Ta4TiC5 (R-3m), P substituting for C (site 2 of 3), 1 in 20 by GGA-PBEsol → substitution energy 1.91 eV
ZnZr2Y (Immm) by r²SCAN → reflectance (450 nm) 57 %, reflectance (550 nm) 54 %, reflectance (633 nm) 56 %, reflectance (650 nm) 56 %
ordered Sn0.5Ge0.5O2 (I-4m2) by r²SCAN → lattice constant a 3.863 Å, lattice constant c 9.685 Å, density 5.866 g/cm³, mean distance to the nearest neighbour 1.920 Å, shortest distance from Ge to its first shell of neighbours 1.864 Å, longest distance from Ge to its first shell of neighbours 1.960 Å
Pd2FeV (P4/mmm) by r²SCAN → absorption of a small sphere in water (400 to 700 nm) 10 μm²/μm³, absorption of a small sphere in water (700 to 1350 nm) 3.0 μm²/μm³
Au2Mg5Ca (Immm) by r²SCAN → nearest neighbours (Mg–Au) 2.71 Å, nearest neighbours (Ca–Au) 3.22 Å
beta-WSi2, Ge_Si, in the growth that favours it most by r²SCAN with HSE06 band edges → formation energy with Fermi level at valence band top (charge 0) 0.74 eV
Ag0.254Rh0.746 (Fm-3m), random alloy by r²SCAN → mixing energy 191.9 meV/atom, interaction parameter 1.013 eV per shared site, density 11.89 g/cm³, volume above Vegard's law -0.2 %
Al6GaZn2 (C2/m) by r²SCAN → colour CIELAB (L*) 97, colour CIELAB (a*) 0.00, colour CIELAB (b*) 0.00, colour CIELAB (C*) 0.00